Compound & Symmetry & System & experimental value & Functional & Remark & Result \\
\hline
amorphous H32N31Si30B7 at 2.419 g/cm³ & - & - & - & r²SCAN+rVV10 & a learned potential made the glass & vibrational contribution to the entropy at 300 K 1.061 k_B per atom; vibrational zero-point energy 152 meV per atom \\
V2Al3 & C2/m & -2% uniaxial strain along [001] & - & PBEsol+DMFT & - & γ 5.795 mJ/(mol K²) \\
Al(SeO3)2·2H2O & P21/c & - & - & r²SCAN+rVV10 & - & energy above the ground-state hull 64 meV per atom; cohesive energy 4.03 eV per atom; electronic DOS g(E_F) 0.07 per eV per atom; bare Sommerfeld coefficient 2.4 mJ/(mol K²); crystallographic density D_x 3.26 g/cm3 \\
tetragonal Ta3Mo2 & #139 & - & - & r2SCAN & - & energy above the ground-state hull 1 meV per atom; cohesive energy 7.20 eV per atom; electronic DOS g(E_F) 0.87 per eV per atom; bare Sommerfeld coefficient 10.25 mJ/(mol K²); crystallographic density D_x 14.44 g/cm3; formation energy per atom including spin-orbit coupling -0.183 eV per atom \\
amorphous Si88Al12 oxide & - & - & - & r²SCAN+rVV10 & a learned potential made the glass; the cells have voids & vibrational contribution to the entropy at 300 K 1.67 k_B per atom; vibrational zero-point energy 104 meV per atom \\
AgIrTeO6 & P-31c & - & - & r2SCAN & - & S_vib(50 K) 20.7 J/(mol K); S_vib(100 K) 58.5 J/(mol K); S_vib(200 K) 132.3 J/(mol K); S_vib(298 K) 194.4 J/(mol K); S_vib(600 K) 329.4 J/(mol K); S_vib(1000 K) 439.2 J/(mol K) \\
trigonal BaFeRhO6 & #149 & - & - & r²SCAN+U & - & isochoric heat capacity C_V at T = 50 K 32.4 J/(mol K); isochoric heat capacity C_V at T = 100 K 72.0 J/(mol K); isochoric heat capacity C_V at T = 200 K 135.0 J/(mol K); isochoric heat capacity C_V at T = 298 K 171.9 J/(mol K); isochoric heat capacity C_V at T = 600 K 207.9 J/(mol K); isochoric heat capacity C_V at T = 1000 K 218.7 J/(mol K) \\
orthorhombic ZrFeAs & #62 & - & - & r2SCAN & - & energy above the ground-state hull 117 meV per atom; cohesive energy 5.18 eV per atom; electronic DOS g(E_F) 0.34 per eV per atom; bare Sommerfeld coefficient 2.43 mJ/(mol K²); crystallographic density D_x 7.67 g/cm3 \\
tetragonal MgNiPtIn & #123 & - & - & PBEsol+DMFT & - & γ 4.100 mJ/(mol K²) \\
hexagonal ScO & #194 & - & - & r2SCAN & - & energy above the ground-state hull 83 meV per atom; cohesive energy 6.57 eV per atom; electronic DOS g(E_F) 0.30 per eV per atom; bare Sommerfeld coefficient 1.40 mJ/(mol K²); crystallographic density D_x 4.58 g/cm3 \\
cubic Fe & #225 & pressurized to 2.5 GPa & Fe (Im-3m) at ambient pressure: heat capacity 25.2 J/(mol K) (298 K), standard entropy 27.15 J/(mol K) (298 K, heat capacity); Fe (alpha, Im-3m) at ambient pressure: linear thermal expansion coefficient 11.7 10⁻⁶/K; Fe (bcc, Im-3m) at ambient pressure: Grüneisen parameter 1.6 & r2SCAN & doubtful & average linear thermal expansion coefficient at 300 K 8.836 10⁻⁶/K; Grüneisen parameter at 300 K 2.156; molar heat capacity at constant pressure and 300 K 24.23 J/(mol K); standard entropy at 298.15 K 26.33 J/(mol K) \\
tetragonal LaPd2Ga2 & #129 & - & - & r2SCAN & - & isochoric heat capacity C_V at T = 50 K 56.0 J/(mol K); isochoric heat capacity C_V at T = 100 K 95.0 J/(mol K); isochoric heat capacity C_V at T = 200 K 115.5 J/(mol K); isochoric heat capacity C_V at T = 298 K 120.5 J/(mol K); isochoric heat capacity C_V at T = 600 K 123.5 J/(mol K); isochoric heat capacity C_V at T = 1000 K 124.5 J/(mol K) \\